DFT results

| compound | symmetry | method | result |
|---|---|---|---|
| MgPb₅Se₃Te₃ | P3m1, trigonal | GGA-PBEsol | cell volume V (12 atoms) 354.3 Å³; volume per atom 29.53 Å³ |
| In₅Ag | Cmmm, orthorhombic | MACE-MPA-0 (machine-learned potential) | volume of the unit cell (12 atoms) 304.0 Å³ |
| spinel Al₂CdS₄ | Fd-3m, cubic | r²SCANh | unit-cell volume 1088 Å³; number of formula units Z 8 |
| HfMoPtS6 | P3m1 | r²SCAN+D3(BJ) | volume of the conventional unit cell 176.3 Å³; number of formula units Z 1 |